DFT results

* MgPd6Au2 (space group P42/mnm): r2SCAN conventional cell volume 280.1 Å³, number of formula units Z 2
* TaCu3 (space group P4/mmm): PBEsol unit-cell volume 156.1 Å³, number of atoms in the cell 12
* BiGaO3 (space group R-3): HSE06+D3(BJ) cell volume V (hexagonal axes, Z = 6) 424.6 Å³
* MgAgGaTe3 (space group Cm): PET-OMat-S (machine-learned potential) unit cell volume (12 atoms) 393.1 Å³
* ScRh2Pb (space group Fm-3m): r2SCAN unit cell volume (16 atoms) 274.7 Å³, volume per atom 17.17 Å³
* Zr2WN3 (space group C2/m): r2SCAN+rVV10 cell volume (Z = 2) 135.3 Å³
* HfSiGe2O8 (space group Pmmm): r2SCAN+rVV10 unit cell volume 117.6 Å³, number of formula units Z 1
* ordered Ba0.5Sr0.5TiO3 (space group P4mm): r2SCAN conventional cell volume (10 atoms) 124.3 Å³, volume per atom 12.43 Å³
* Bi4Te4SeS (space group P2/m): SCAN+rVV10 conventional cell volume 320.8 Å³, number of formula units Z 1, volume per atom 32.08 Å³
* AuAl (space group Pnma): PET-OMat-S (machine-learned potential) volume of the conventional unit cell 140.3 Å³, number of formula units Z 4, volume per atom 17.53 Å³
* In4PSb3 (space group I222): PET-OMat-S (machine-learned potential) volume of the conventional unit cell 424.5 Å³, number of formula units Z 2
* BaIn6Sn (space group P4/mmm): r2SCAN conventional cell volume 242.2 Å³, number of formula units Z 1, volume per atom 30.28 Å³